DFT results

Compound  Symmetry  Method  Unit cell volume (8 atoms) [Å³]  Volume per atom [Å³]
orthorhombic Ca2MgAu  Cmmm  AM05  212.0  26.50